First-principles data

Within DFT-r2SCAN, CaAg2V4O12 (P4/nbm) is found to have an electronic band gap at the r2SCAN level without SOC of 2.00 eV. Li2PbThCl8 (P-1) was studied in DFT-r2SCAN, where its electronic band gap at the r2SCAN level without SOC equals 4.19 eV.